Computed values

Task: estimate the HSEsol result for monoclinic Li8Sn11SBr32 (space group #12).
Answer: conventional cell volume (104 atoms) 3257 Å³

Q: What does GGA-PBEsol give for monoclinic CoPt2NiSi4 (space group #6)?
A: The volume of the conventional unit cell (8 atoms) is 105.4 Å³.

Q: What does GGA-PBEsol give for tetragonal RuPt4Al2 (space group #107)?
A: The cell volume V is 205.6 Å³ and the number of atoms in the cell is 14.

Task: estimate the r²SCAN result for tetragonal Ac2ZnO4 (space group #129).
Answer: cell volume V 219.2 Å³ and number of formula units Z 2

Q: What does WC give for tetragonal TiCuAl4 (space group #139)?
A: The unit cell volume is 221.0 Å³ and the number of formula units Z is 2.

Task: estimate the r²SCAN result for cubic LiInPtSn (space group #216).
Answer: unit-cell volume 290.0 Å³ and number of formula units Z 4

Task: estimate the GGA-PBEsol result for hexagonal La5ZnPb3 (space group #193).
Answer: volume of the unit cell 552.4 Å³ and number of atoms in the cell 18

Q: What does MACE-MPA-0 (machine-learned potential) give for GaAlPSb (space group Pmm2)?
A: The volume of the conventional unit cell is 99.30 Å³ and the number of atoms in the cell is 4.

Q: What does r2SCAN+rVV10 give for triclinic C18H10Cl2O2S2 (space group #2)?
A: The unit cell volume (34 atoms) is 368.4 Å³.

Q: What does r2SCAN+U give for monoclinic Na6Cu3MnTi2O12 (space group #12)?
A: The unit-cell volume (48 atoms) is 503.0 Å³.

Q: What does GGA-PBE give for trigonal In2Al4AsPSb4 (space group #156)?
A: The volume of the conventional unit cell is 352.1 Å³ and the number of atoms in the cell is 12.

Q: What does r²SCAN give for monoclinic LiLa2O2(PO4) (space group #13)?
A: The volume of the unit cell is 269.4 Å³, the number of atoms in the cell is 20 and the volume per atom is 13.47 Å³.